TiPtSSe3 in Pm, +1.5% (100) biaxial strain, out-of-plane dimension fixed by HSE06+D3(BJ) → calculated direct gap Eg,dir 0.754 eV, elastic strain energy 4.745 meV per atom, mean in-plane normal stress in the tension-positive convention 2.790 GPa
Ga7AlTeSe7 in P3m1, +0.5% uniaxial strain along [1-100] by r²SCAN+D3(BJ) → calculated direct gap Eg,dir 1.060 eV
Ga2Al3P4As in Imm2 by HISS → calculated direct gap Eg,dir 2.583 eV
Ga2S3 in Imm2, +0.5% biaxial strain in the (001) plane by GW (G₀W₀@r²SCAN) → calculated direct gap Eg,dir 3.179 eV [measured: unstrained Ga2S3 (Cc): band gap = 3.2 eV]
CsNa2VO4 in I-42m by HSE06 → calculated direct gap Eg,dir 5.435 eV
Ga2AlP3 in Cm, at 1 GPa by PBEsol+D3 → calculated direct gap Eg,dir 1.525 eV
chalcopyrite ZnGeSb2 in I-42d by PBE0 → calculated direct gap Eg,dir 1.102 eV
C5H2BrI2N in P21/c by DD-PBE0+SOC → calculated direct gap Eg,dir 4.451 eV